DFT results

compound, symmetry, functional, remark, result
full-Heusler GaCo₂Hf, -, HSE12, other calculations of this phase find no net moment, total magnetic moment 3.15 μB per formula unit
monoclinic GaIrCaSrO₆, Cm, PBEsol, another spin order may be lower, net magnetisation per formula unit 1.70 μ_B
monoclinic NaAsTe₂, C2/c, r²SCAN, -, magnetic moment per formula unit 0.00 μB
cubic MnMoTaGe, F4̄3m, r²SCAN, another spin order may be lower, net magnetisation per formula unit 2.00 μ_B
CuNiI4, C2, r2SCAN+U+rVV10, -, total spin moment per formula unit 0.00 μB
orthorhombic Zn₂Ni₃Pt₃, Pmmm, LDA, another spin order may be lower, net moment per formula unit 1.39 μB
monoclinic DyNaO₂, C2/c, r2SCAN+rVV10, 4f moments left out, total magnetic moment 0.00 μB per formula unit
MnAuIn4, I422, PBEsol, another spin order may be lower, magnetic moment 3.36 μB/formula unit
tetragonal AlZn₂Ti, P4/mmm, r²SCAN, -, total spin moment 0.00 μB/formula unit
rhombohedral Mn₂SSe₂, R3̄m, HSEsol, -, total magnetic moment 8.0 μB/formula unit
monoclinic Bi₃YO₆, P2₁, r²SCAN, -, magnetic moment 0.00 μB per formula unit
rhombohedral AlCrMnVO₆, R3, HSEsol, another spin order may be lower, magnetic moment 9.0 μB per formula unit
hexagonal Be₂TaHfB₂, P6₃/mmc, r²SCAN, -, magnetic moment 0.00 μB/formula unit
TiSiGeNbO8, I-4m2, revTPSS, another spin order may be lower, total magnetic moment 1.00 μB/formula unit
monoclinic MnCo₂Se₄, C2/m, r2SCAN+rVV10, -, magnetic moment 5.00 μB/formula unit
orthorhombic SnCu₅Y, Pnma, PBEsol, -, net magnetic moment 0.00 μB/formula unit
orthorhombic GaLi₃P₂, Ibam, PBE, -, total magnetic moment 0.00 μB per formula unit
triclinic SnFeMn₂O₆, P1, r2SCAN+U, -, total magnetic moment per formula unit 4.0 μB
Mg23AuW7ReO48, P1, r2SCANh, -, total spin moment 0.00 μB/formula unit
Sb2Se2S, P21/m, r2SCAN+rVV10, -, net magnetic moment 0.00 μB per formula unit
monoclinic RbFeS₂O₈, C2/m, r2SCAN+U, -, magnetic moment 0.00 μB/formula unit
rhombohedral VTiO₂, R3̄m, r²SCAN, -, total spin moment 0.06 μB per formula unit
orthorhombic Al₂Fe₂Bi₂O₉, Pbam, r2SCAN+U, -, net magnetic moment 0.00 μB per formula unit
hexagonal DyLiS₂, P6₃mc, r2SCAN+rVV10, 4f moments left out, net magnetic moment 0.00 μB per formula unit